1. Ca2Pd2Ga [C2/c]: DFT-r2SCAN EFG tensor eigenvalue Vzz for Ca 2.50 ×10²¹ V/m², ηQ(Ca) 0.88, absolute value of eQV_zz/h at the calcium nucleus 2.46 MHz, highest nuclear quadrupole resonance frequency of calcium 0.484 MHz, EFG tensor eigenvalue Vzz for Ga -4.09 ×10²¹ V/m², ηQ(Ga) 0.27
2. Nb2C [Pnnm, orthorhombic]: DFT-r2SCAN Fermi-level density of states 0.40 per eV per atom